- K4IBrCl2F4 (Amm2): PET-OMAD-S (machine-learned potential) unit cell volume 565.0 Å³, number of atoms in the cell 24, volume per atom 23.54 Å³
- monoclinic Ag2Se2SiTe2Zn (C2): PET-OMat-S (machine-learned potential) volume of the conventional unit cell 444.0 Å³, number of formula units Z 2
- tetragonal Ge (I4/mmm): PET-OMAD-S (machine-learned potential) unit cell volume (8 atoms) 193.8 Å³, volume per atom 24.22 Å³
- orthorhombic Ni2RuSi6 (Immm): PET-OMat-S (machine-learned potential) volume of the conventional unit cell 250.4 Å³, number of atoms in the cell 18
- Sc4GeS2 (I4/mmm): r2SCAN meta-GGA cell volume 287.7 Å³, number of atoms in the cell 14
- rhombohedral BaCdHg3Sr (R3m): DFT (PBEsol) unit cell volume (hexagonal axes) 499.5 Å³, number of formula units Z 3
- tetragonal Ag2Ga6Sr3Zn4 (I4/mmm): r2SCAN meta-GGA unit cell volume 619.8 Å³, number of atoms in the cell 30, volume per atom 20.66 Å³
- orthorhombic BrClNi (Pmn21): r2SCAN+U+rVV10 cell volume V (Z = 4) 262.7 Å³, volume per atom 21.89 Å³
- tetragonal CaS2Yb (P4/mmm): r2SCAN meta-GGA volume of the unit cell (4 atoms) 89.44 Å³, volume per atom 22.36 Å³
- trigonal Cl6MgRbSb (P312): r2SCAN+rVV10 unit cell volume 276.1 Å³, number of atoms in the cell 9, volume per atom 30.68 Å³
- tetragonal Cs2F4O2Os (I4/mmm): r2SCAN+rVV10 unit cell volume (18 atoms) 356.9 Å³, volume per atom 19.83 Å³
- CaPtZn2 (Cmcm): r2SCAN meta-GGA unit-cell volume (Z = 4) 301.8 Å³, volume per atom 18.86 Å³
- L21 Co2GaMn: PET-OMat-S (machine-learned potential) unit-cell volume (Z = 4) 184.3 Å³
- tetragonal NbSbZr2 (P4/mmm): PET-OMat-S (machine-learned potential) cell volume (4 atoms) 85.02 Å³
- cubic LaPd2 (Fd-3m): r2SCAN meta-GGA unit cell volume 480.7 Å³, number of formula units Z 8
- orthorhombic BaCuScTe3 (Cmcm): PET-OMAD-S (machine-learned potential) unit cell volume (Z = 4) 675.6 Å³, volume per atom 28.15 Å³
- monoclinic BrCaCl3InTl (Cm): DFT-LDA (remark: doubtful: it relaxed to a cell whose proportions differ from the given one's by over 8%) conventional cell volume (Z = 2) 379.9 Å³
- rhombohedral Ag2O2Pt (R-3m): DFT (PBE) (remark: doubtful) unit cell volume (hexagonal axes) 240.0 Å³, number of formula units Z 3, volume per atom 16.00 Å³
- AgSnBi (F-43m): PET-OMat-S (machine-learned potential) conventional cell volume (Z = 4) 336.2 Å³, volume per atom 28.02 Å³
- cubic CaLaPt4 (F-43m): r2SCAN meta-GGA unit-cell volume 463.9 Å³, number of formula units Z 4
- tetragonal Ga2NTi6 (P4/mmm): DFT (PBEsol) unit cell volume (9 atoms) 129.8 Å³, volume per atom 14.42 Å³
- trigonal Cd4HgTe6Zn (P3m1): r2SCAN meta-GGA cell volume V (12 atoms) 410.4 Å³, volume per atom 34.20 Å³
- tetragonal AgCuIn4 (P4/mmm): r2SCAN meta-GGA conventional cell volume 134.2 Å³, number of formula units Z 1
- tetragonal O3PbTi: rev-vdW-DF2 volume of the unit cell 65.10 Å³, number of atoms in the cell 5
- monoclinic Au4Cu5Ti (C2/m): EAM (force field) cell volume V (20 atoms) 289.4 Å³
- rhombohedral Ba6P3Pt3Ra2 (R3): r2SCAN meta-GGA cell volume (hexagonal axes, 42 atoms) 1407 Å³, volume per atom 33.51 Å³
- trigonal Cu3O2Rb (P-3m1): MACE-MPA-0 (machine-learned potential) unit-cell volume 121.2 Å³, number of formula units Z 1
- rutile-type O2Si: non-SCC DFTB (tight binding) unit cell volume (6 atoms) 44.88 Å³
- monoclinic BaO4Pd2 (P21/m): HSE06 hybrid DFT unit cell volume 202.3 Å³, number of atoms in the cell 14
- orthorhombic O6PbSrZr2 (Pmm2): MACE-MPA-0 (machine-learned potential) unit cell volume (Z = 1) 150.6 Å³, volume per atom 15.06 Å³
- orthorhombic Ge3N8Sn3 (Imm2): SevenNet-l3i5+D3(BJ) (machine-learned potential) unit cell volume 329.7 Å³, number of formula units Z 2, volume per atom 11.77 Å³
- α-Ti (P63/mmc): r2SCAN, at 300 K with vibrations volume of the conventional unit cell (2 atoms) 34.88 Å³